DFT results

r²SCAN gives IrBa2O4 (I4/mmm) a percent a-axis strain at 1% volumetric strain of 0.28 and a % change in c per 1% change in cell volume of 0.44.
r²SCAN predicts that Ni3U3As4 (I-43d) has a max. atomic moment of 1.94 μ_B, a magnetisation μ0M of 0.39 T and a lowest energy among non-FM spin configurations, referenced to FM of 1 meV per magnetic atom.
r²SCAN predicts that Al9Ir3Ca2 (Cmcm) has a density of states at the Fermi level of 0.33 per eV per atom.
HSE06 predicts that Yb2Si (Fm-3m) has a theoretical minimum vertical gap between the valence and conduction bands of 0.33 eV.
r2SCAN+U gives CrMn2CuO6 (P1) a mean Bader atomic volume of copper of 9.1 Å3, a mean Bader atomic volume of manganese of 7.4 Å3, a mean Bader atomic volume of chromium of 7.5 Å3 and a mean Bader atomic volume of oxygen of 11.2 Å3.
r²SCAN predicts that Cu4Ba3P4 (P-3m1) has an unscreened free-electron (Drude) plasma energy of 2.51 eV, a lowest bare plasma energy over all polarisations of 0.23 eV, a lowest plasmon frequency of 12.04 eV, a solar absorptivity of the opaque material of 62 %, a visible light transmittance of a 10 nm film of 50 % and a spectral width of the hyperbolic regime of 0.20 eV.
HSE06 predicts that C12H15CuN3O5 (P-1) has a magnitude of the largest Cu magnetic moment within atomic spheres of 0.75 μ_B.
AM05 gives cubic Laves phase Ir2Lu an E_form of -0.74 eV per atom.
r2SCAN+rVV10 gives PaPdKSe3 (Cmcm) a mean Bader atomic volume of potassium of 20.5 Å3, a mean Bader atomic volume of palladium of 20.4 Å3, a mean Bader atomic volume of protactinium of 19.8 Å3 and a mean Bader atomic volume of selenium of 30.9 Å3.
r²SCAN gives RuFeZr2 (P4/mmm) a stiffness coefficient c11 of 316 GPa, a stiffness coefficient c12 of 85.6 GPa, a stiffness coefficient c13 of 83.4 GPa, a stiffness coefficient c33 of 309 GPa, a stiffness coefficient c44 of 54.7 GPa and a stiffness coefficient c66 of 60.2 GPa.
MACE-MPA-0 (machine-learned potential) predicts that YLa3Zn2O8 (Amm2) has a volume per atom of 13.7 A^3/atom.
diffusion Monte Carlo on cohesion (with LDA's fixed nodes) gives Sr3BO3P (P6_3/mmc) a DMC cohesive energy of 5.39 eV per atom.
r²SCAN predicts that C14 V2Zr has a magnetization M of 0.34 μ_B/atom.
r2SCAN+U gives a random solid solution of Bi2Fe3AlO9 (Pbam) an E_form of -1.87 eV per atom.
r2SCAN shifted to the HSE06 gap gives Ba2TlSbO6 (Fm-3m) a direct absorption coefficient at 589 nm of 5.8 per μm and an ideal PCE at 0.5 μm absorber thickness (direct transitions only) of 17.1 %.
r²SCAN gives Mn4Sc2Si3C3 (C2/c) a resistivity × MFP, worst axis of 38.9 ×10⁻¹⁶ Ω m² and a spin polarization P of the electric current of 4 %.
r²SCAN gives Ti2BaF10 (C2/c) a stiffness coefficient c44 of 20.8 GPa, a stiffness coefficient c55 of 50.8 GPa, a stiffness coefficient c66 of 23.5 GPa, a stiffness coefficient c15 of -4.6 GPa, a stiffness coefficient c25 of -11.1 GPa and a stiffness coefficient c35 of -7.2 GPa.
HSE06 gives Ba2LiGe3 (Fddd) a theoretical electronic band gap of 0.24 eV.
PBEsol predicts that In2Al3N5 (R-3m) (remark: without LO-TO splitting) has a maximum zone-center phonon frequency (no LO-TO splitting) of 716 1/cm.
r2SCAN+DMFT at 600 K gives tetragonal Ru2Sr3O7 a magnetic-ion character at the poorer band edge in DMFT, set to 0 if gapless or if a wide band determines the gap of 0.00 %.
r²SCAN predicts that Cd2Mg3ZnSe6 (P1) has an εs of 8.1.
r²SCAN predicts that L1₁-ordered CuPt has a mean onsite force constant of the platinum atoms of 208 N/m and a mean onsite force constant of the copper atoms of 100 N/m.
r²SCAN predicts that Mo2Nb3Hf (P4/mmm) has a volume per atom of 17.7 A^3/atom.
r²SCAN gives FeSeS (Pmn2_1) (at 300 kelvin) a cubic anharmonicity of the forces at classical thermal amplitudes as a percentage of the harmonic term of 10, a % of heat-carrying phonon scattering from 4ph processes of 4 and a Wigner coherence term as a percentage of total κL of 0.00.